Pb₂TiSe₂S₂ [No. 42] by DFT (PBEsol) → cell volume V (Z = 4) 820.1 Å³